{"formula": "cubic BaSnO3", "sg": "Pm-3m", "case": "at 20 GPa", "xc": "r2SCAN+D3(BJ)", "electron effective mass [electron masses]": 0.25, "experiment": "BaSnO3 (Pm-3m): electron mass 0.35 m_e (film, 9e+19 carriers per cm³, La-doped, heteroepitaxial on SrTiO3, IR spectroscopy)"}
{"formula": "W3Ti2", "sg": "I4/mmm", "xc": "revPBE", "theoretical band gap [eV]": 0.00}